Simulation summary

La₂AsTe in No. 166; r2SCAN+rVV10; volume of the unit cell (hexagonal axes, 12 atoms) 378.6 Å³; volume per atom 31.55 Å³
Cd2HgZnSTe3 in Amm2; r2SCAN+SOC; volume of the unit cell (16 atoms) 494.3 Å³; volume per atom 30.90 Å³